crystal & space group & system & functional & remark & result & expt. \\
\hline
TiNb3 & Fm-3m & - & r²SCAN-L & - & V/N 18 Å³ per atom & - \\
CaNb$_{2}$S$_{6}$ & C2/m & - & PBEsol & - & V/N 24 Å³ per atom & - \\
LaNpN$_{2}$Te & Cmcm & - & r²SCAN shifted to the HSE06 gap & - & n$_{a}$(589 nm) 3.46; n$_{b}$(589 nm) 3.51; refractive index n$_{c}$ at 589 nm 3.11 & - \\
MoSi & P2$_{1}$3 & - & r2SCAN & - & d$_{NN}$(Mo–Si) 2.43 angstrom & - \\
Er2Mo2C3 & C2/m & - & r²SCAN+SOC & The undoped crystal's own electrons and holes change the coefficient by 10 μV/K or more up to 10²¹ per cm³ at 300 K, up to 10²¹ at 600 K and up to 10²¹ at 900 K, and the second set's often at heavier doping and lower temperature too. Those values, of which some even have their sign reversed, hang on the overlap, and on giving electrons and holes the same relaxation time. r2SCAN can close a real gap & undoped Seebeck coefficient along the third-best conducting direction at 300 K -25 μV/K; undoped Seebeck coefficient along the third-best conducting direction at 600 K -37 μV/K; undoped Seebeck coefficient along the third-best conducting direction at 900 K -39 μV/K & - \\
Ca$_{10}$(PO$_{4}$)$_{6}$Se & P$\bar{3}$ & - & r2SCAN & - & electron Fröhlich coupling constant 4.56; electron polaron stabilization energy 223 meV; electron-polaron mass m$_{pol}$ 2.9 m_e; α$_{h}$ 15.6; mean longitudinal optical phonon energy 46 meV & - \\
Cu$_{4}$AuGa$_{2}$ & Immm & - & r2SCAN & - & 4p orbital population per Ga atom (occupied states) 2.5; occupied Ga 4p band center relative to the Fermi level -4.06 eV & - \\
amorphous Si58B42 oxynitride with 18% N & - & - & r²SCAN+rVV10 & a learned potential made the glass & c$_{v}$ (harmonic, 100 K) 0.266 J g⁻¹ K⁻¹; c$_{v}$ (harmonic, 150 K) 0.419 J g⁻¹ K⁻¹; c$_{v}$ (harmonic, 200 K) 0.555 J g⁻¹ K⁻¹; c$_{v}$ (harmonic, 250 K) 0.674 J g⁻¹ K⁻¹; c$_{v}$ (harmonic, 300 K) 0.777 J g⁻¹ K⁻¹; c$_{v}$ (harmonic, 400 K) 0.939 J g⁻¹ K⁻¹ & - \\
zinc-blende CdSe & F-43m & +3% uniaxial strain along [110] & r2SCAN & without LO-TO splitting & maximum zone-center phonon frequency (no LO-TO splitting) 163 cm^-1 & unstrained CdSe (zincblende, F-43m): zone-centre TO phonon = 169 cm⁻¹ (300 K) \\
Mg2Cd2Zn2Se5S & C2 & - & r²SCAN+D4 & - & average high-frequency dielectric constant 5.485; n$_{∞}$ (orientational average) 2.342 & - \\
AlN glass (atomic ratio Al:N = 50:50) & - & electrons trapped by the film itself & HSE06 & this method missed its lab check in oxides; a learned potential made the glass; often inside a band & standard deviation of the vertical -1 → -2 trap level above the valence band edge, taken over sites 0.19 eV & - \\
SrErS$_{2}$ & R$\bar{3}$m & - & r2SCAN & - & ρ$_{ph}$(300 K) along the best-conducting direction (r2SCAN) 19.20 μΩ·cm & - \\
SrAg$_{2}$V$_{4}$O$_{12}$ & P4/nbm & - & r2SCAN & - & static dielectric constant κ 9 & - \\
Fe2P-type Pd$_{2}$Ge & - & isolated Au solute atom & r2SCAN & it replaces Pd; with a chemical potential of -0.73 eV for the replaced atom & E$_{sol}$ relative to the pure solute element 0.08 eV & - \\
Dy2O3 & Ia-3 & Na on Dy's site, site 8a at 0 0 0 & DD-RSH-CAM & further charges may be stable; 4f levels left out & charge-state transition level (+2/+3) referenced to the VBM 1.02 eV; charge-state transition level (+2/+3) under the CBM 5.89 eV; charge-state transition level (-1/+2) referenced to the VBM 2.01 eV; charge-state transition level (-1/+2) under the CBM 4.90 eV; charge-state transition level (-2/-1) referenced to the VBM 2.43 eV; charge-state transition level (-2/-1) under the CBM 4.48 eV & - \\
SrZrO$_{3}$–LaLuO$_{3}$ heterointerface on LaLuO$_{3}$(001) & - & - & a dielectric-dependent hybrid+SOC & this method failed a lab check: barrier for electrons & CBM of LaLuO$_{3}$ relative to SrZrO$_{3}$ 1.525 eV & - \\
NaTiVS$_{4}$ & Cm & - & r2SCAN & - & conduction-band effective mass 1.00 m_e & - \\
LaPt3Ge & Cmcm & - & r2SCAN & metallic, and in good metals electrons carry most of the heat & ratio of bulk modulus to shear modulus 4.48; v$_{l}$ 3.85 km s⁻¹; speed of sound (transverse waves) 1.60 km s⁻¹; v$_{m}$ 1.81 km s⁻¹; Debye temperature θ$_{D}$ 200 K; lower limit of lattice thermal conductivity 0.54 W m⁻¹ K⁻¹ & - \\
Cs3(B12H12)I & R-3m & - & r2SCAN & - & E above hull 0.0 meV/atom; cohesion energy 4.30 eV atom⁻¹; calculated density 2.78 g/cm³; ΔE$_{f}$ with SOC -0.523 eV atom⁻¹ & - \\
C$_{12}$H$_{14}$Cu$_{3}$N$_{16}$O$_{6}$ & P$\bar{1}$ & - & r²SCAN+rVV10 & - & E above hull 316 meV/atom; cohesion energy 4.66 eV atom⁻¹; calculated density 2.10 g/cm³ & - \\
RhPTe & Pbca & calculated at 300 K & r2SCAN & - & lattice thermal conductivity κ$_{L}$ 20 W m⁻¹ K⁻¹; κ$_{L}$ (isotopically pure) 21 W m⁻¹ K⁻¹; lattice thermal conductivity at a grain size of 100 nm 9.2 W m⁻¹ K⁻¹; lattice thermal diffusivity (D$_{lat}$) 10 mm²/s; C$_{V}$ per unit volume 1.96 MJ/(m³ K); anharmonic linewidth/frequency (heat-capacity-weighted, %) 0.28 & - \\
ordered In$_{1.5}$Ga$_{0.5}$O$_{3}$ & Cmc2$_{1}$ & at 12 GPa & PBEsol0 & - & theoretical E$_{g}$ (direct) 3.227 eV & - \\
AgInP$_{2}$Se$_{5}$S & P1 & - & r²SCAN+D3(BJ) & - & conduction-band effective mass 0.24 m_e & - \\
LaRhPdSn & P$\bar{3}$m1 & - & r2SCAN & - & electric field gradient V$_{zz}$ at Pd 6.36 ×10²¹ V/m²; Pd quadrupolar asymmetry parameter η$_{Q}$ 0.00; Pd quadrupolar coupling magnitude 102 MHz; highest ν$_{NQR}$(Pd) 30.5 MHz & - \\